r²SCAN+rVV10 gives tetragonal Cl3 Nb1 O1 (P-421m, No. 113) (T = 300 K) a median phonon mean free path for heat conduction of 9.7 nm, a median velocity of the phonons responsible for heat conduction of 4.9 km s⁻¹ and a median relaxation time τ of the heat carriers of 1.1 ps.
r²SCAN+rVV10 with HSE06 band edges predicts that Se on Si's site in AgAlSiSe4 (I-4) (remark: further charges may be stable) has a luminescence band width at 300 K for capture of a hole by the defect with charge -1 of 0.41 eV.